Simulation summary

compound & symmetry & case & functional & distance from Fe to its farthest first-shell neighbor [angstrom] & strain averaged over the two transverse directions [%] \\
\hline
Fe5Co2 & C2/m & +3% uniaxial strain along [010] & DFT-PBEsol & 2.444 & -1.022 \\
FeCo$_3$B$_4$ & Pm, #6 & ε_[010] = -2.25%, uniaxial & DFT-PBEsol & 2.111 & 0.823 \\
NaSr$_2$Fe$_2$N$_3$ & C2/c, #15 & ε_[100] = -3%, uniaxial & DFT-r2SCAN & 1.930 & 0.995 \\